Computed values

At the DFT (r2SCAN) level, Ag7Hf6F31 (R-3, no. 148) shows a hole eff. mass (ab plane) of 42 m_0. At the DFT (r2SCAN) level, Hf2Pt2SnGe (Pm, no. 6) shows a m*h,b of 0.56 m_0, a m* of holes at 13° from the normal to (100) of 0.63 m_0 and an effective hole mass along a direction tilted 13° from the c axis of 0.70 m_0. According to DFT (r2SCAN), Ba2SiO2S2 (P2_1/m, no. 11) has a m*h,b of 0.55 m_0, an effective hole mass along a direction tilted 9° from the c axis of 6.2 m_0 and a m* of holes at 9° from the normal to (100) of 11 m_0. According to r2SCAN+rVV10, C14H13N5OZn (P-1, no. 2) has a hole mass 4° off [1−11] of 2.3 m_0 and a m* of holes at 25° from the a-axis of 9.4 m_0. At the r2SCAN+rVV10 level, NH4LiPO3F (P21/c) shows a m* of holes at 16° from the normal to (100) of 14 m_0 and a m*h,b of 35 m_0. At the r2SCAN+rVV10 level, VSb2Se4 (C2/m) shows a m*h,b of 2.1 m_0, a m* of holes at 10° from the normal to (100) of 3.0 m_0 and an effective hole mass along a direction tilted 10° from the c axis of 8.7 m_0. According to r2SCAN+U, CrSbO4 (I-4m2, no. 119) has a hole eff. mass (ab plane) of 2.3 m_0. According to r2SCAN+rVV10, FrLiMnSe2 (I-4m2) has a hole eff. mass (ab plane) of 1.5 m_0 and an effective mass of holes in the c direction of 0.97 m_0.